DFT results

When Mo3Tc [Cmcm] is calculated with r2SCAN, the density is 10.46 g/cm³, the decomposition energy (negative if stable) is 35 meV/atom, the cohesive energy of the solid is 5.75 eV atom⁻¹ and the DOS(E_F) is 0.97 per eV per atom.
When CaFeOS [P63mc] is calculated with r2SCAN, the density is 3.51 g/cm³, the decomposition energy (negative if stable) is 44 meV/atom and the cohesive energy of the solid is 5.04 eV atom⁻¹.
When Cu2Pd4ThO8 [I4/mmm] is calculated with r2SCAN, the density is 6.84 g/cm³, the decomposition energy (negative if stable) is 72 meV/atom and the cohesive energy of the solid is 4.83 eV atom⁻¹.
When monoclinic AlNbO4 is calculated with r2SCAN, the density is 4.33 g/cm³, the decomposition energy (negative if stable) is -27 meV/atom and the cohesive energy of the solid is 6.66 eV atom⁻¹.
When SrSb2SeF [I4/mmm] is calculated with r2SCAN+rVV10, the density is 5.69 g/cm³, the decomposition energy (negative if stable) is 24 meV/atom, the cohesive energy of the solid is 4.00 eV atom⁻¹ and the DOS(E_F) is 0.10 per eV per atom.
When Li3MoF5 [Cm] is calculated with r2SCAN+U, the density is 3.41 g/cm³ and the decomposition energy (negative if stable) is 226 meV/atom.
We ran rev-vdW-DF2 on CsNa2BAs2 [I4/mmm] and found that its density is 3.20 g/cm³ and its decomposition energy (negative if stable) is 59 meV/atom.
We ran r2SCAN+rVV10 on TaPtSi [Pnma] and found that its density is 14.95 g/cm³, its decomposition energy (negative if stable) is -43 meV/atom, its cohesive energy of the solid is 7.19 eV atom⁻¹ and its DOS(E_F) is 0.48 per eV per atom.
We ran PBE on chalcopyrite MgSnP2 and found that its density is 3.33 g/cm³, its decomposition energy (negative if stable) is 8 meV/atom and its cohesive energy of the solid is 3.24 eV atom⁻¹.
When CdCrS2 [I212121] is calculated with r2SCAN, the density is 4.40 g/cm³, the decomposition energy (negative if stable) is 165 meV/atom and the cohesive energy of the solid is 3.34 eV atom⁻¹.
When MoSe2 (P63/mmc) is measured, the density is 6.9 g/cm³ (2H) and the cohesive energy is 4.55 eV per atom (heats of formation). We ran r2SCAN+rVV10 on 2H-MoSe2 [P63/mmc] and found that its density is 6.81 g/cm³, its decomposition energy (negative if stable) is -241 meV/atom and its cohesive energy of the solid is 4.56 eV atom⁻¹.
We ran r2SCAN+rVV10 on NH4FeCl3 [Cm] and found that its density is 2.44 g/cm³, its decomposition energy (negative if stable) is -3 meV/atom and its cohesive energy of the solid is 3.41 eV atom⁻¹.
When Ni6Be3C [Cmmm] is calculated with r2SCAN, the density is 7.09 g/cm³, the decomposition energy (negative if stable) is 89 meV/atom, the cohesive energy of the solid is 4.88 eV atom⁻¹ and the DOS(E_F) is 0.42 per eV per atom.
We ran PBE on Nb6C3Te5 [Cm] and found that its density is 6.63 g/cm³, its cohesive energy of the solid is 6.03 eV atom⁻¹ and its DOS(E_F) is 0.57 per eV per atom.
We ran r2SCAN+rVV10 on AlB2-type CaB2 and found that its density is 2.82 g/cm³, its decomposition energy (negative if stable) is 168 meV/atom, its cohesive energy of the solid is 5.16 eV atom⁻¹ and its DOS(E_F) is 0.29 per eV per atom.
We ran r2SCAN on PtHgGa [P4/nmm] and found that its density is 13.03 g/cm³, its cohesive energy of the solid is 3.36 eV atom⁻¹ and its DOS(E_F) is 0.357 per eV per atom.
We ran PBE on Pb3WO6 [P21/m] and found that its density is 7.25 g/cm³ and its cohesive energy of the solid is 5.19 eV atom⁻¹.
When Rb2KAlF6 (Fm-3m) is measured, the density is 3.554 g/cm³ (elpasolite, single crystal, 293 K, X-ray density, single-crystal X-ray diffraction). When Rb2KAlF6 [Fm-3m] is calculated with r2SCAN, the density is 3.60 g/cm³, the decomposition energy (negative if stable) is -19 meV/atom and the cohesive energy of the solid is 4.56 eV atom⁻¹.
We ran r2SCAN on K3VO4 [I-42m] and found that its density is 2.40 g/cm³ and its cohesive energy of the solid is 4.62 eV atom⁻¹.
Experiment gives As2Te3 (C2/m) a density of 6 g/cm³ (monoclinic, single crystal, 293 K) and a cohesive energy of 2.64 eV per atom (heats of formation). We ran r2SCAN on α-As2Te3 and found that its density is 5.74 g/cm³, its decomposition energy (negative if stable) is 1 meV/atom and its cohesive energy of the solid is 2.51 eV atom⁻¹.
We ran PBEsol on MgZn2SeTe2 [I-4m2] and found that its density is 4.894 g/cm³, its average nearest-neighbor distance ⟨d_NN⟩ is 2.581 Å, its a-axis length is 4.259 Å, its cell parameter along the c axis is 18.31 Å and its mean distance between the magnesium site and the 4 closest atoms is 2.753 Å.
When CuAsTe [Pnma] is calculated with r2SCAN, the density is 5.96 g/cm³, the decomposition energy (negative if stable) is -13 meV/atom, the cohesive energy of the solid is 3.08 eV atom⁻¹ and the DOS(E_F) is 0.18 per eV per atom.
When Ga2AlAs3 [Imm2] is calculated with PBEsol, the density is 4.754 g/cm³, the average nearest-neighbor distance ⟨d_NN⟩ is 2.452 Å, the a-axis length is 4.013 Å, the b is 12.03 Å, the cell parameter along the c axis is 5.661 Å and the mean distance between the arsenic site and the 4 closest atoms is 2.455 Å.
Experimentally, YPt2 (Fd-3m) has a = 7.59 Å (C15). We ran PBEsol on YPt2 [Fd-3m] and found that its density is 14.53 g/cm³, its average nearest-neighbor distance ⟨d_NN⟩ is 2.840 Å, its a-axis length is 7.595 Å and its mean distance between the platinum site and the 6 closest atoms is 2.685 Å.
When POF3 (phase not stated) is measured, the density is 1.7 g/cm³ (at the melting point). We ran r2SCAN+D4 on POF3 [P-3m1] and found that its density is 2.41 g/cm³ and its decomposition energy (negative if stable) is -21 meV/atom.
We ran PBE on Nb4Ni5Ga4 [P-43m] and found that its density is 7.94 g/cm³, its cohesive energy of the solid is 5.11 eV atom⁻¹ and its DOS(E_F) is 0.39 per eV per atom.
We ran r2SCAN+rVV10 on PtAl2I8 [C2/m] and found that its density is 4.82 g/cm³, its decomposition energy (negative if stable) is 17 meV/atom and its cohesive energy of the solid is 2.86 eV atom⁻¹.
When HfB2O5 [P4/nbm] is calculated with r2SCAN, the density is 5.81 g/cm³, the decomposition energy (negative if stable) is 23 meV/atom and the cohesive energy of the solid is 7.14 eV atom⁻¹.
We ran PBEsol on WNb2CN2 [P-6m2] and found that its density is 10.68 g/cm³, its average nearest-neighbor distance ⟨d_NN⟩ is 2.181 Å, its a-axis length is 2.929 Å, its cell parameter along the c axis is 8.579 Å and its mean distance between the tungsten site and the 6 closest atoms is 2.152 Å.
We ran r2SCAN on BiMnRuO6 [P-31c] and found that its density is 6.99 g/cm³, its decomposition energy (negative if stable) is -31 meV/atom and its cohesive energy of the solid is 4.70 eV atom⁻¹.
We ran r2SCAN on double perovskite LiBa2ReO6 and found that its density is 6.98 g/cm³ and its decomposition energy (negative if stable) is -90 meV/atom.
Experiment gives MoCl3 (C2/m) a density of 3.74 g/cm³ (α). We ran r2SCAN+rVV10 on alpha-MoCl3 [C2/m] and found that its density is 3.63 g/cm³, its decomposition energy (negative if stable) is -88 meV/atom and its cohesive energy of the solid is 3.75 eV atom⁻¹.